{"compound": "tetragonal Mn₈V", "space_group": "I4/mmm", "method": "PET-OMat-S (machine-learned potential)", "cell volume [Å³]": 203.9, "number of atoms in the cell": 18}
{"compound": "orthorhombic MgCd₅STe₅", "space_group": "Pmm2", "method": "HSE06", "cell volume [Å³]": 398.8, "number of formula units Z": 1}
{"compound": "hexagonal Bi₄Ti₃CsSe", "space_group": "P6/mmm", "method": "r²SCAN+rVV10", "cell volume (9 atoms) [Å³]": 264.7}
{"compound": "rhombohedral Mo₂NbTi₂", "space_group": "R3̄m", "method": "revTPSS", "cell volume (hexagonal axes) [Å³]": 242.1, "number of formula units Z": 3}